Crystal & Symmetry & Functional & Result \\
\hline
wurtzite CdS & - & r2SCAN+rVV10 & unit cell volume (Z = 2) 100.2 Å³ \\
Ag$_4$Hg & Immm & DFT (LDA) & unit cell volume 168.5 Å³; number of formula units Z 2 \\